{"compound": "hexagonal MgRu₂Sb", "space_group": "P6₃/mmc, no. 194", "method": "DFT-r2SCAN", "unit-cell volume [Å³]": 136.6, "number of atoms in the cell": 8}
{"compound": "tetragonal Ba₃O₉Sn₂Zr", "space_group": "P4/mmm, no. 123", "method": "DFT-PBEsol", "unit-cell volume (Z = 1) [Å³]": 215.0}
{"compound": "SrAu2AlSn", "space_group": "Imm2", "method": "DFT-PBEsol", "unit-cell volume [Å³]": 226.6, "number of atoms in the cell": 10}
{"compound": "orthorhombic Bi₂O₂S", "space_group": "Pnnm, no. 58", "method": "optB88-vdW", "unit-cell volume [Å³]": 181.1, "number of atoms in the cell": 10, "volume per atom [Å³]": 18.11}